Computed values

| formula | space group | case | theory | result |
|---|---|---|---|---|
| NiZnLa2O6 | R-3, #148 | T/K = 300 | r²SCAN+U | frequency below which heat is carried in 100 nm grains (50%) 97 cm-1; frequency below which heat is carried in 100 nm grains (90%) 402 cm-1 |
| (021)-oriented C14H18O12S2Zn surface | P-1, #2 | H (out of C2HO3) termination above H (out of 3 H), O, 3 H, 2 H (out of 3 H), C2O3 (out of C2HO3) and C2HO | r²SCAN+rVV10 | outer atoms move out from slab middle (H) -0.36 Å |
| Ti2NbSi2 | P4/mbm | - | r2SCAN meta-GGA | phonon energy below which half of the resistivity at 77 K lies 22 meV |
| ScZrNb4Cu3 | P4/nmm | spin-orbit: if heavy | r²SCAN with the coupling to phonons | Sommerfeld coefficient γ in r2SCAN, with any correction for spin-orbit coupling 44.02 mJ/(mol K²) |